{"compound": "N3 Sc1 Y2", "space_group": "P-3m1, No. 164", "system": "interstitial N (N_i)", "method": "r2SCAN with HSE06 band edges", "(+2/+1) level's depth below the conduction band minimum [eV]": 0.60, "(+1/0) level relative to the valence band maximum [eV]": 0.78, "(+1/0) level's depth below the conduction band minimum [eV]": 0.22, "(0/-1) level relative to the valence band maximum [eV]": 0.89, "(0/-1) level's depth below the conduction band minimum [eV]": 0.10}
{"compound": "vertical HfNI/MoSeTe heterostructure of monolayers", "method": "r2SCAN+rVV10 with HSE06 band edges", "remark": "this method failed a lab check: barrier for holes", "valence band offset ΔEv (positive if lower in HfNI) [eV]": 0.272}
{"compound": "Bi1 Ca2 O6 Pt1", "space_group": "P21/c, No. 14", "method": "r²SCAN", "average net Bader charge per Ca atom [e]": 1.61, "average net Bader charge per Bi atom [e]": 2.12, "average net Bader charge per Pt atom [e]": 1.63, "average net Bader charge per O atom [e]": -1.16}
{"compound": "ZnAl2S4(111) (Fd-3m) with a Sb2Te2Se(0001) (R-3m) overlayer", "method": "r2SCAN+rVV10", "work per unit area to separate the interface into two free surfaces [J m-2]": 0.602, "minimum distance across the interface d_min [angstrom]": 2.58, "interfacial dipole shift [eV]": -0.760}
{"compound": "Al4 Ca2 Pd1 Zn3", "space_group": "P-4m2, No. 115", "method": "r²SCAN", "DOS(EF) [per eV per atom]": 0.40}
{"compound": "Cu1 P1 S4 Sr1", "space_group": "I-4, No. 82", "method": "r2SCAN+rVV10", "EFG Vzz (Sr) [×10²¹ V/m²]": 5.51, "strontium electric field gradient (EFG) asymmetry parameter": 0.00, "magnitude of e²qQ/h at the Sr site [MHz]": 40.6, "maximum strontium nuclear quadrupole resonance (NQR) frequency [MHz]": 6.77, "EFG Vzz (Cu) [×10²¹ V/m²]": 1.94, "copper electric field gradient (EFG) asymmetry parameter": 0.00}
{"compound": "Ca2Al(OH)6Br·2H2O", "space_group": "P-1, No. 2", "method": "r2SCAN+rVV10 shifted to the HSE06 gap", "direct absorption onset at α = 1 μm⁻¹ [eV]": 6.12, "theoretical absorption onset relative to the band gap [eV]": 0.14, "direct absorption onset at α = 10 μm⁻¹ [eV]": 6.84, "direct contribution to the absorption coefficient at 589 nm [per μm]": 0.00, "theoretical maximum power conversion efficiency of a 0.5 μm thick solar cell from direct absorption [%]": 0.0}
{"compound": "Bi1 Li3 O6 Zn2", "space_group": "C2/m, No. 12", "method": "HSE", "theoretical smallest direct band-gap energy Eg,dir [eV]": 3.21, "theoretical Eg^SOC [eV]": 3.14, "theoretical smallest direct gap including spin–orbit coupling (SOC) [eV]": 3.24}
{"compound": "tetragonal BaZn2As2", "method": "HSE06 + spin-orbit coupling", "conduction-band effective mass [m_0]": 0.26}
{"compound": "Ag1 Ge1 In1 Te4", "space_group": "I-4, No. 82", "system": "Ge vacancy (V_Ge)", "method": "r2SCAN+rVV10 with HSE06 band edges", "remark": "further charges may be stable", "(-2/-3) level relative to the valence band maximum [eV]": 1.26, "(-2/-3) level's depth below the conduction band minimum [eV]": 0.09}
{"compound": "Cr1 Ga1 O6 Pd1", "space_group": "P42nm, No. 102", "method": "r²SCAN", "average phonon frequency [cm^-1]": 410, "equivalent Debye temperature for the first phonon frequency moment [K]": 787, "widest gap in the phonon density of states [cm^-1]": 35, "E_ZPE [meV per atom]": 76.3, "specific heat at constant volume at 298 K [kJ/(kg K)]": 0.496}
{"compound": "Au6 Sn1 Zn12", "space_group": "R-3m, No. 166", "method": "r²SCAN", "n(Au 5d) per atom summed over filled states": 9.8, "band center ε_5d − EF of occupied Au states [eV]": -5.12, "n(Zn 3d) per atom summed over filled states": 10, "band center ε_3d − EF of occupied Zn states [eV]": -7.60, "n(Sn 5s) per atom summed over filled states": 1.9, "band center ε_5s − EF of occupied Sn states [eV]": -7.26}
{"compound": "RbCuZnF6", "space_group": "Imma", "method": "r2SCAN shifted to the HSE06 gap", "refractive index extrapolated to infinite wavelength": 1.68, "electronic contribution to the dielectric constant": 2.83, "refractive index at a wavelength of 589 nm": 1.79, "static electronic birefringence": 0.024, "birefringence Δn at 589 nm": 0.024, "direct absorption onset at α = 1 μm⁻¹ [eV]": 2.76}
{"compound": "monoclinic GaTe", "method": "r2SCAN0", "theoretical smallest direct band-gap energy Eg,dir [eV]": 2.75, "measured": "band gap 1.66 eV (298 K)"}
{"compound": "BaSr2ZnTe4", "space_group": "P2/m", "method": "MS-PBEl", "remark": "doubtful", "harmonic mean of the directional hole effective masses [m_0]": 0.377}
{"compound": "MnAu7In2Sb2", "space_group": "I4/mmm", "method": "r²SCAN", "DOS(EF) [per eV per atom]": 0.41}
{"compound": "α-CdSO4", "space_group": "Pmn21", "system": "at 300 K", "method": "r²SCAN", "cubic-to-harmonic force ratio in percent at classical thermal displacements": 13}
{"compound": "KVCl6", "space_group": "F-43m", "system": "+2% uniaxial strain along [111], other dimensions held", "method": "HSE", "remark": "doubtful", "conduction-band effective mass [m_0]": 2.36}
{"compound": "V3S4", "space_group": "C2/m", "system": "at 600 K", "method": "r²SCAN", "lattice thermal conductivity along the a axis [W/m-K]": 5.2, "lattice thermal conductivity along the b axis [W/m-K]": 6.0, "phonon thermal conductivity parallel to c [W/m-K]": 5.4}
{"compound": "Ba2Sr3Al5Ge", "space_group": "P-6m2", "method": "r²SCAN", "ε2 at 0.5 eV excluding the intraband (Drude) term": 16, "ε2 at 0.75 eV excluding the intraband (Drude) term": 25, "ε2 at 1 eV excluding the intraband (Drude) term": 35, "ε2 at 1.25 eV excluding the intraband (Drude) term": 34, "ε2 at 1.5 eV excluding the intraband (Drude) term": 22, "ε2 at 2 eV excluding the intraband (Drude) term": 20}
{"compound": "KCO2N5", "space_group": "P21/c", "method": "r²SCAN", "highest polar LO phonon frequency [cm^-1]": 1563}
{"compound": "Ga1 Sc3 Te6", "space_group": "Cmc21, No. 36", "system": "substitutional Co on the Sc site (Co_Sc), 8b (0.18, 0.4, 0.11)", "method": "r2SCAN+rVV10 with HSE06 band edges", "(0/-1) level relative to the valence band maximum [eV]": 0.11, "(0/-1) level's depth below the conduction band minimum [eV]": 0.95}
{"compound": "K2 O3 Pb2", "space_group": "I213, No. 199", "system": "p-type conduction", "method": "HSE06 + spin-orbit coupling", "thermopower at 900 K for a doping level of 1e+18 cm⁻³ [μV K⁻¹]": 490, "thermopower at 900 K for a doping level of 1e+19 cm⁻³ [μV K⁻¹]": 295, "thermopower at 900 K for a doping level of 1e+20 cm⁻³ [μV K⁻¹]": 128}
{"compound": "Ba3 O6 Y2", "space_group": "I4/mmm, No. 139", "system": "Ba vacancy (V_Ba), crystallographic site 4e at (0, 0, 0.18), synthesis conditions most favoring the defect", "method": "r2SCAN with HSE06 band edges", "remark": "further charges may be stable", "formation energy for EF in the middle of the band gap [eV]": 0.33}